DFT results

With DFT-r2SCAN, we obtain for A15 Ta a nearest neighbours (Ta–Ta) of 2.64 Å.

With DFT-r2SCAN, we obtain for Co₁₂Ba₂Si₇ in P6̄ a nearest neighbours (Co–Si) of 2.17 Å and a nearest neighbours (Ba–Co) of 3.05 Å.

With DFT-r2SCAN, we obtain for Mn₂₃B₂C₄ in Imm2 a nearest neighbours (Mn–C) of 2.03 Å, a nearest neighbours (Mn–B) of 2.13 Å and a nearest neighbours (Mn–Mn) of 2.34 Å.

With DFT-r2SCAN, we obtain for TaAl10 in Fd-3m a nearest neighbours (Ta–Al) of 2.59 Å and a nearest neighbours (Al–Al) of 2.66 Å.

With DFT-r2SCAN, we obtain for NaP₅ in Pnma a nearest neighbours (P–P) of 2.16 Å and a nearest neighbours (Na–P) of 2.85 Å.

Calculations on Ir₅Nb₄Sb₅ in I4̄ with DFT-r2SCAN yield a nearest neighbours (Nb–Ir) of 2.58 Å and a nearest neighbours (Ir–Sb) of 2.63 Å.

With DFT-r2SCAN, we obtain for Sn₂Ga₃Ir₆B₂ in P6̄2m a nearest neighbours (Ir–B) of 2.18 Å, a nearest neighbours (Ir–Ga) of 2.56 Å and a nearest neighbours (Ir–Sn) of 2.76 Å.

With DFT-r2SCAN, we obtain for Sr2Mn2O4Se in Pnma a nearest neighbours (Mn–O) of 1.89 Å, a nearest neighbours (Sr–O) of 2.46 Å and a nearest neighbours (Mn–Se) of 2.73 Å.

Calculations on TiNa₂Cl₆ in R3̄ with r²SCAN+rVV10 yield a nearest neighbours (Ti–Cl) of 2.35 Å and a nearest neighbours (Na–Cl) of 2.75 Å.

Calculations on SrCe3S6 in P21/m with r²SCAN+rVV10 yield a nearest neighbours (Ce–S) of 2.72 Å and a nearest neighbours (Sr–S) of 3.07 Å.

Calculations on C9H14O6 in P21 with r²SCAN+rVV10 yield a nearest neighbours (H–O) of 0.98 Å, a nearest neighbours (C–H) of 1.09 Å and a nearest neighbours (C–O) of 1.23 Å.

With r²SCAN+rVV10, we obtain for SrCoZnP in P4/nmm a nearest neighbours (Co–P) of 2.20 Å, a nearest neighbours (Zn–Zn) of 2.66 Å and a nearest neighbours (Sr–P) of 3.09 Å.

Calculations on LaIr2Zn2 in P4/mmm with DFT-r2SCAN yield a nearest neighbours (Ir–Ir) of 2.53 Å, a nearest neighbours (Ir–Zn) of 2.57 Å and a nearest neighbours (La–Ir) of 3.16 Å.

With r²SCAN+rVV10, we obtain for C₉H₉N₃O₂S₂ in P1̄ a nearest neighbours (H–N) of 1.03 Å, a nearest neighbours (C–H) of 1.08 Å, a nearest neighbours (C–N) of 1.29 Å, a nearest neighbours (C–C) of 1.39 Å, a nearest neighbours (O–S) of 1.44 Å and a nearest neighbours (C–S) of 1.74 Å.

Calculations on Cs3TbBi2Te6 in C2/m with r²SCAN+rVV10 yield a nearest neighbours (Tb–Te) of 3.12 Å, a nearest neighbours (Bi–Te) of 3.16 Å and a nearest neighbours (Cs–Te) of 3.78 Å.

Calculations on AlCoNb in Amm2 with DFT-r2SCAN yield a nearest neighbours (Co–Co) of 2.38 Å, a nearest neighbours (Co–Al) of 2.40 Å, a nearest neighbours (Nb–Co) of 2.73 Å and a nearest neighbours (Nb–Nb) of 2.80 Å.